Computed values

Crystal & Symmetry & Theory & Remark & Result \\
\hline
BaSrAs & I4/mmm, tetragonal & SevenNet-l3i5 (machine-learned potential) & - & volume of the conventional unit cell 429.3 Å³; number of formula units Z 4 \\
Cs2UO4 & I4/mmm, tetragonal & GGA-PBEsol & - & unit cell volume (14 atoms) 283.4 Å³; volume per atom 20.24 Å³ \\
TeSe5 & C2 & PET-MAD-S 1.6 (machine-learned potential) & - & unit cell volume (12 atoms) 372.7 Å³ \\
Cu5InF8 & I-4, tetragonal & r²SCAN & - & unit cell volume (28 atoms) 345.3 Å³ \\
ordered Sc0.25Ga0.5Al0.25N & P2/m, monoclinic & TM & - & volume of the unit cell 77.72 Å³; number of atoms in the cell 8 \\
ordered Sn0.5Ge0.5Bi2Te4 & Cm, monoclinic & PET-OMat-S+D3(BJ) (machine-learned potential) & - & unit cell volume (28 atoms) 910.0 Å³; volume per atom 32.50 Å³ \\
Zr2GeN4 & P4_2/nmc, tetragonal & r²SCAN & - & unit cell volume (Z = 8) 698.3 Å³; volume per atom 12.47 Å³ \\
Pt3Cu5 & P6_3/mmc, hexagonal & r²SCAN & - & unit-cell volume 210.6 Å³; number of formula units Z 2 \\
Hg2NBr & P63/mmc & r²SCAN & - & unit cell volume 435.7 Å³; number of atoms in the cell 16 \\
Ag2TeF6 & P-31m, trigonal & GGA-PBEsol & doubtful: it relaxed to a cell whose proportions differ from the given one's by over 8% & volume of the unit cell 144.5 Å³; number of formula units Z 1 \\
Mg2ZnO3 & P21/m & HSE & - & conventional cell volume (Z = 2) 113.2 Å³ \\
TiMo2 & I4/mmm, tetragonal & MACE-MPA-0 (machine-learned potential) & - & volume of the conventional unit cell 95.32 Å³; number of formula units Z 2 \\
InGa4As5 & I-4m2 & SevenNet-l3i5 (machine-learned potential) & - & cell volume (20 atoms) 498.6 Å³; volume per atom 24.93 Å³ \\
Y5IrSn3 & Pnma, orthorhombic & r²SCAN & - & unit cell volume (Z = 4) 962.3 Å³ \\
ZnGa2S2TeSe & P1 & r²SCAN & - & unit cell volume (7 atoms) 169.5 Å³; volume per atom 24.21 Å³ \\
TiSe & Pnma & SevenNet-0 (machine-learned potential) & - & unit cell volume 140.8 Å³; number of atoms in the cell 8 \\